DFT results

r2SCAN+U run on MnTiO2 in I41/amd finished: max. atomic moment = 4.21 μ_B, μ_0M_s = 0.81 T, energy of the lowest non-ferromagnetic order relative to the ferromagnetic state = -191 meV per magnetic atom
HSE run on MgHfN2 in P3m1, -1.5% biaxial strain in the (11-20) plane finished: a = 3.220 angstrom, unit-cell parameter c = 5.348 angstrom, density ρ = 7.887 g cm⁻³, mean nearest-neighbor separation = 2.048 angstrom, shortest center-to-vertex distance in the Mg coordination polyhedron = 1.986 angstrom, maximum distance from Mg to its first-shell neighbors = 2.143 angstrom
r2SCAN+rVV10 run on Ba11Sb10 in Immm finished: elastic constant C44 = 19.4 GPa, elastic constant C55 = 16.0 GPa, elastic constant C66 = 21.4 GPa
HSE run on GdScWO6 in Pna21 (remark: the magnetic order is undecided) finished: max. atomic moment = 6.89 μ_B, μ_0M_s = 0.00 T, energy of the lowest non-ferromagnetic order relative to the ferromagnetic state = 0.0 meV per magnetic atom
MACE-MPA-0 (machine-learned potential) run on In3BN3P in P3m1, +2% biaxial strain in the (11-20) plane, other dimensions held (remark: without LO-TO splitting) finished: top zone-centre optical mode = 742 cm-1
r²SCAN run on MnAlSi in I4mm, at 300 K finished: phonon thermal conductivity = 36 W/m·K, κ_L (isotopically pure) = 36 W/m·K, lattice thermal conductivity including grain-boundary scattering (100 nm grains) = 24 W/m·K, lattice thermal diffusivity α_L = 13 mm²/s, heat capacity at constant volume (C_v) = 2.85 MJ/(m³ K), anharmonic phonon linewidth as a percentage of phonon frequency (weighted by heat capacity) = 0.50
r²SCAN run on CaHgO2 in R-3m finished: density ρ = 6.56 g cm⁻³, ΔE vs. competing phases = -110 meV atom⁻¹, cohesive energy per atom = 3.98 eV atom⁻¹
HSE run on Ga5AlAs3Sb3 in Pm, neutral Al-on-Ga antisite defect (site 5 of 5), 24-atom cell finished: computed maximum gap around the Fermi energy = 0.370 eV, computed energy of the lowest unoccupied state relative to the highest occupied state = 0.370 eV
r2SCAN+rVV10 run on AgCdScBr6 in P-31c finished: Bader volume averaged over Ag sites = 20.3 Å³, Bader volume averaged over Cd sites = 16.8 Å³, Bader volume averaged over Sc sites = 10.4 Å³, Bader volume averaged over Br sites = 34.1 Å³
r²SCAN run on Ba2Pd3P in Pmm2 finished: volume = 25.3 Å³/atom
HSE run on AlInP2(112) [zincblende (110)] on a MgGeAs2(110) substrate (remark: not checked against measurements) finished: valence-band offset (AlInP2 minus MgGeAs2) = -0.32 eV, conduction-band offset (AlInP2 minus MgGeAs2) = 0.34 eV
r2SCAN+rVV10 with HSE06 band edges run on monoclinic As2Se3 in P21/c, N dopant on a Se site, site 4e at 0.13 0.62 0.6, in the growth that favours it most (remark: further charges may be stable) finished: formation energy (charge +1, Fermi level at VBM) = 2.44 eV, formation energy (charge -1, Fermi level at VBM) = 3.29 eV